First-principles data

AgAsTeO₆ [R3, #146] was studied in r²SCAN, where its mass per unit volume equals 5.44 g/cm³, its energy above the convex hull of competing phases equals 29 meV/atom and its E_coh equals 3.74 eV/atom.